Calculated properties

According to r2SCAN+rVV10, CuSeO3 in No. 14 has an energy above hull of 18 meV/atom, a cohesive energy of 3.89 eV/atom and a density of 4.73 g/cm³.
According to r2SCAN+rVV10, FrCu2ICl2 in No. 11 has an energy above hull of 0.0 meV/atom, a density of 5.37 g/cm³ and a formation energy with spin-orbit coupling of -1.053 eV/atom.